Calculated properties

When Ni4 P2 Ti1 (P4_2/mnm) is calculated with r2SCAN, at 300 K with vibrations, the vibrationally corrected r²SCAN volume at 300 K is 11.67 A^3/atom.

When Ca3 Y1 Zn4 (Amm2) is calculated with r2SCAN, at 300 K with vibrations, the vibrationally corrected r²SCAN volume at 300 K is 25.61 A^3/atom.

When Al4 C4 Zr1 (P-3m1) is calculated with r2SCAN, at 300 K with vibrations, the vibrationally corrected r²SCAN volume at 300 K is 11.94 A^3/atom.